{"compound": "tetragonal C1 Co3 Fe3 Ga2", "space_group": "No. 99", "method": "DFT-PBEsol", "remark": "another spin order may be lower", "net magnetic moment [μB/formula unit]": 7.26}
{"compound": "trigonal Li2 Pb1 Se2", "space_group": "No. 164", "method": "r²SCAN+rVV10", "magnetic moment per formula unit [μB]": 0.00}
{"compound": "orthorhombic PdO₂ (palladium dioxide)", "space_group": "No. 58", "method": "DFT-r2SCAN", "total spin moment [μB per formula unit]": 0.00}
{"compound": "trigonal Li2 N8 Sc2 Th1 Zr4", "space_group": "No. 164", "method": "DFT-r2SCAN", "net magnetic moment [μB/formula unit]": 0.00}
{"compound": "Sr2AlSbO5", "space_group": "P4/nmm", "method": "DFT-r2SCAN", "magnetic moment [μB/formula unit]": 0.00}
{"compound": "orthorhombic Ge1 Pd2 Si1 V2", "space_group": "No. 26", "method": "HSEsol", "remark": "another spin order may be lower", "magnetic moment per formula unit [μB]": 4.21}
{"compound": "trigonal Br6 Cr1 Cs2 Li1", "space_group": "No. 164", "method": "r²SCAN+rVV10", "net magnetic moment [μB/formula unit]": 0.00}
{"compound": "tetragonal As1 Co1 Ga1 O1", "space_group": "No. 129", "method": "DFT-r2SCAN", "magnetic moment [μB per formula unit]": 0.00}
{"compound": "NaTiNSe", "space_group": "Pmmn", "method": "DFT-r2SCAN", "net magnetic moment [μB per formula unit]": 0.00}
{"compound": "monoclinic Co4 Mn1 P4 W3", "space_group": "No. 6", "method": "DFT-PBEsol", "remark": "another spin order may be lower", "net moment [μB per formula unit]": 3.25}
{"compound": "ZrTaB5", "space_group": "C2/m", "method": "DFT-r2SCAN", "net magnetic moment [μB per formula unit]": 0.00}
{"compound": "tetragonal Ag8 Eu1 P4", "space_group": "No. 87", "method": "PBE+U", "remark": "another spin order may be lower", "net magnetic moment per formula unit [μB]": 6.99}
{"compound": "monoclinic Hg1 K2 O7 P2", "space_group": "No. 15", "method": "DFT-r2SCAN", "magnetic moment [μB per formula unit]": 0.00}
{"compound": "triclinic C1 F5 N1 O1", "space_group": "No. 1", "method": "rev-vdW-DF2", "magnetic moment [μB per formula unit]": 0.00}
{"compound": "tetragonal Ba2 Cl2 Cu3 O4", "space_group": "No. 139", "method": "r²SCAN+U", "magnetic moment per formula unit [μB]": 1.00}
{"compound": "sarcopside-type Ni₃P₂O₈", "method": "DFT-r2SCAN", "net moment [μB per formula unit]": 0.00}
{"compound": "RbVO3", "space_group": "Pbcm", "method": "r²SCAN+U", "net moment [μB per formula unit]": 0.00}
{"compound": "hexagonal Al3 Pd2 Yb1", "space_group": "No. 191", "method": "DFT-r2SCAN", "net magnetic moment per formula unit [μB]": 0.00}
{"compound": "monoclinic Cd1 Mg5 S6", "space_group": "No. 12", "method": "DFT-HSE06", "net moment [μB/formula unit]": 0.00}
{"compound": "trigonal I1 Mo1 Nb1 Te3", "space_group": "No. 156", "method": "r²SCAN+rVV10", "magnetic moment per formula unit [μB]": 0.00}
{"compound": "monoclinic Ca1 H1 O12 P3 V2", "space_group": "No. 14", "method": "r²SCAN+U", "net magnetic moment [μB/formula unit]": 0.00}
{"compound": "orthorhombic B2 Co1 Fe1 Ni2", "space_group": "No. 42", "method": "DFT-PBEsol", "total spin moment [μB per formula unit]": 2.57}
{"compound": "CuMnO2", "space_group": "C2/m", "method": "BEEF-vdW", "remark": "in its own antiferromagnetic order", "magnetic moment [μB per formula unit]": 0.00}
{"compound": "TaCoP", "space_group": "Pnma", "method": "DFT-PBE", "net moment per formula unit [μB]": 0.00}